Simulation summary

| compound | space group | system | theory | remark | result |
|---|---|---|---|---|---|
| SrAl2SiS6 | C2/c, #15 | (1 3 1) face, top layer S, then Sr | r²SCAN+rVV10 | - | outer atoms move out from slab middle (S) -0.18 Å |
| Y2RhIr | Fm-3m, #225 | - | r²SCAN | - | volume 19.9 Å³ per atom |
| AcCr4Se8 | R-3m, #166 | - | r²SCAN+rVV10 | - | electrons per atom (filled shells, Cr 3d) 4.7; band centre from the Fermi level (filled shells, Cr 3d) -2.09 eV; electrons per atom (filled shells, Ac 6d) 1.7; electrons per atom (filled shells, Ac 5f) 0.4; band centre from the Fermi level (filled shells, Ac 5f) -2.29 eV; electrons per atom (filled shells, Se 4p) 4.6 |
| AuAlTe2 | P42/m, #84 | - | r²SCAN+rVV10 shifted to the HSE06 gap | - | refractive index at long wavelengths 2.61; electronic permittivity 6.83; refractive index at 589 nm 2.84; birefringence at long wavelengths 0.048; birefringence at 589 nm 0.048; onset of direct absorption at 1 per μm 2.96 eV |
| I4/mmm SrGa4 (112)/Fm-3m PbS (100) interface | - | - | r²SCAN+rVV10 | - | shortest distance across 2.52 Å |
| Mn3Sn2 | Pnma | neutral Sn vacancy, site 4c at 0.44 0.25 0.1, Sn-rich | r²SCAN | ends as Mn on Sn's site beside a vacancy of Mn | unrelaxed formation energy 2.30 eV; change of net moment 3.1 μB |
| Al2VBr8 | C2/m, #12 | - | r²SCAN+U+rVV10 shifted to the HSE06 gap | - | refractive index at long wavelengths 1.81; electronic permittivity 3.29; refractive index at 589 nm 1.85; birefringence at long wavelengths 0.058; birefringence at 589 nm 0.063; Abbe number 36 |
| RhPd4Al5 | P4/mmm, #123 | - | r²SCAN | - | plasma frequency 6.55 eV; rms Fermi velocity 8.32 ×10⁵ m/s; resistivity times mean free path 10.4 ×10⁻¹⁶ Ω m²; lowest plasma frequency 6.43 eV; highest plasma frequency 6.61 eV; resistivity times mean free path along best axis 10.1 ×10⁻¹⁶ Ω m² |
| Ge3Ir2Te3 | R-3, #148 | - | r²SCAN+rVV10 | - | theoretical least direct gap 0.89 eV |
| C4H8BNaO4 | C2/c, #15 | - | r²SCAN+rVV10 | - | electron mass (along c) 0.80 m_e; electron mass (normal to the bc plane) 2.0 m_e; electron mass (along b) 3.5 m_e |
| TbHS | P-6m2, #187 | - | r²SCAN | 4f levels left out | energy above hull 0.0 meV/atom; density 6.94 g/cm³ |
| CaYPt4In2 | P-6m2 | - | GGA-PBEsol | - | elastic constant C33 163.9 GPa; elastic constant C44 43.27 GPa; Poisson's ratio (Hill average) 0.350; longitudinal speed of sound in a polycrystal 3.825 km/s; transverse speed of sound in a polycrystal 1.836 km/s; elastic Debye temperature 227.1 K |